Simulation summary

C2 Ta1 Ti1 (I4_1/amd, tetragonal), start: PBEsol
functional: G₀W₀@PBEsol
lifetime of electrons at 2 eV by G0W0 from PBEsol: 6.3 fs
inelastic mean free path of electrons at 2 eV by G0W0 from PBEsol: 2.2 nm
lifetime of holes at 2 eV by G0W0 from PBEsol: 12.1 fs
inelastic mean free path of holes at 2 eV by G0W0 from PBEsol: 8.5 nm
inelastic mean free path of electrons at 5 eV by G0W0 from PBEsol: 1.0 nm